[r2SCAN0] cesium metaphosphate (P2_13, cubic): calculated least direct gap = 7.80 eV, density = 3.47 g/cm³, energy above competing phases = 31 meV/atom
[HSE06 hybrid DFT] strontium titanate (P4mm, tetragonal), point defect F_O, Wyckoff site 1b, x = 0.5, y = 0.5, z = 0.02 (remark: By its imaginary polar vibration the perfect crystal would distort at 0 K, and these numbers are for the undistorted form): transition level above valence band (+1/0) = 3.36 eV, transition level below conduction band (+1/0) = 0.00 eV
[r2SCAN meta-GGA] HfPd2Pt (Cmcm, orthorhombic): nearest neighbours (Pd–Pd) = 2.78 Å, nearest neighbours (Pd–Pt) = 2.79 Å, nearest neighbours (Hf–Pt) = 2.81 Å
[strained cells' stresses (r2SCAN)] AuScS2 (R-3m, rhombohedral): longitudinal modulus, as AMSET was given it = 96 GPa
[r2SCAN meta-GGA] CaAu6Al (P4/mmm, tetragonal) (remark: elastically unstable): density = 12.9 g/cm³
[DD-RSH-CAM] AgNCO (P2_1/m, monoclinic), point defect In_Ag, on 1 of 8 sublattice sites: calculated widest gap near the Fermi level = 5.079 eV, calculated gap between filled and empty levels = 5.079 eV
[HSE06 hybrid DFT] Ni2AlO4 (I41/amd), neutral B interstitial, 28-atom cell: density of states within about 0.4 eV of the Fermi level = 0.064 states/eV per atom, spin polarisation near the Fermi level = 99.58 %, net spin moment of the cell = 15 μB, largest spin moment on one atom = 1.706 μB
[r2SCAN meta-GGA] Mg2In8Ga (P4/mmm, tetragonal): states at the Fermi level = 0.38 per eV per atom
[HSE06 hybrid DFT] Hg-1212 (Hg-1212): electronic permittivity = 4.37, refractive index = 2.09, birefringence = 0.042, reflectance below the gap = 0.124, electronic polarisability = 24.2 Å³ per formula unit
[r2SCAN+U+rVV10] ordered TiI2.5Br0.5 (Amm2, orthorhombic): mean Bader charge (Ti) = 1.65 e, mean Bader charge (I) = -0.53 e, mean Bader charge (Br) = -0.62 e
[r2SCAN+rVV10] HfZr2N2 (P-3m1, trigonal): calculated band gap = 0.00 eV
[r2SCAN meta-GGA] Sr2CuAsN (P2_1/m, monoclinic) (remark: metallic, and in good metals electrons carry most of the heat): bulk over shear modulus = 1.86, longitudinal sound speed = 4.55 km/s, transverse sound speed = 2.55 km/s, mean sound speed = 2.83 km/s, Debye temperature = 301 K, minimum lattice thermal conductivity = 0.68 W/(m K)